Simulation summary

Sc3Zr2Sb3 (P63/mcm) by DFT-r2SCAN → density of states at the Fermi level 0.52 per eV per atom
cubic CoRhSnZn (F-43m) by DFT-r2SCAN → density of states at the Fermi level 0.28 per eV per atom
Ca3MgZn3 (P21/m) by DFT-r2SCAN → density of states at the Fermi level 0.67 per eV per atom
post-perovskite calcium iridate by DFT-r2SCAN → density of states at the Fermi level 0.24 per eV per atom